Calculated properties

| crystal | space group | system | functional | remark | result |
|---|---|---|---|---|---|
| Al5Sb3As2 | Cm | +2.25% biaxial strain in the (001) plane, other dimensions held | SevenNet-0 (machine-learned potential) | without LO-TO splitting | top zone-centre optical mode 297 cm^-1 |
| Y2Mo3O12 | Pba2 | electrons | HSE | - | absolute Seebeck coefficient S(T = 600 K) at doping level N = 1e+18 cm⁻³ -666 μV/K; absolute Seebeck coefficient S(T = 600 K) at doping level N = 1e+19 cm⁻³ -468 μV/K; absolute Seebeck coefficient S(T = 600 K) at doping level N = 1e+20 cm⁻³ -271 μV/K; absolute Seebeck coefficient S(T = 600 K) at doping level N = 1e+21 cm⁻³ -86 μV/K |